{"formula": "Mo2W2V7", "sg": "C2/m, No. 12", "case": "(100) slab, 16.2 Å thick film", "xc": "r2SCAN", "density of states within about 0.2 eV of the Fermi level [states/eV per atom]": 1.036}
{"formula": "P63/mmc PtSb(10-11) on F-43m ScPdSb(100)", "xc": "r2SCAN+rVV10", "shortest distance across [Å]": 2.57, "interface dipole [eV]": 1.08}
{"formula": "a-Sn–Ge–Se (14 at.% Sn, 28 at.% Ge and 58 at.% Se)", "xc": "r2SCAN+rVV10", "remark": "a learned potential made the glass", "density [g/cm³]": 4.831, "Young's modulus [GPa]": 21.569, "mean coordination": 2.817, "mean bond length [Å]": 2.523, "formation energy [eV/atom]": -0.247}
{"formula": "Hg2Mn3O8", "sg": "C2/m", "case": "at 600 K", "xc": "r2SCAN+U", "median free path (heat carriers) [nm]": 8.4, "median speed (heat carriers) [km/s]": 2.5, "median lifetime (heat carriers) [ps]": 4.3}